Crystal	Space group	Functional	Remark	ΔE_f [eV/atom]	observed
HgPb2SSe2	Imm2	DFT-PBEsol	-	-0.37	-
Ru3Tc	P6_3/mmc	DFT-r2SCAN	-	-0.07	-
Ba2FN	I4_1/amd	DFT-r2SCAN	-	-1.92	-
Pd2Pt6Sn	P4_2/mnm	DFT-r2SCAN	-	-0.21	-
AlBiO6Pb2	Fm-3m	SevenNet-l3i5 (machine-learned potential)	-	-1.39	-
CdGdNi4	F-43m	DFT-r2SCAN	-	-0.29	-
Al3AuRu2	P4/mmm	DFT-r2SCAN	-	-0.69	-
Ge2Ru2Th	I4/mmm	DFT-r2SCAN	-	-0.74	-
RhRuV2	Amm2	DFT-r2SCAN	-	-0.36	-
Ru5Al4Ge	P4/mmm	DFT-r2SCAN	-	-0.63	-
Sc4Rh7Sb6	Im-3m	DFT-r2SCAN	-	-0.86	-
Mg2STe6Zn5	R3m	DFT-r2SCAN	-	-0.71	-
C6Mo2Si3Ta	P3m1	rSCAN	doubtful: it includes the strain energy of another functional's geometry	0.01	-
B2Nb3	P4/mbm	PET-MAD-S 1.6 (machine-learned potential)	-	-0.73	-
CNa	P-6m2	DFT-r2SCAN	-	2.30	Na2C2 (I41/acd): formation enthalpy = 17.2 kJ/mol
As4GeHg2Sn	I-42m	PET-MAD-S 1.6 (machine-learned potential)	-	0.00	-